FeCo3Ni4 in R3m by PET-OMat-S (machine-learned potential) => unit-cell volume (hexagonal axes) 261.6 Å³, number of formula units Z 3
Ca4SeS3O12 in Pm by GGA-PBE => cell volume V 290.5 Å³, number of formula units Z 1, volume per atom 14.52 Å³
InSnBr3 in R-3 by optB86b-vdW => unit-cell volume (hexagonal axes) 1031 Å³, number of atoms in the cell 30
Hf4AlC2As in P-6m2 by PET-OMat-S (machine-learned potential) => conventional cell volume 130.7 Å³, number of formula units Z 1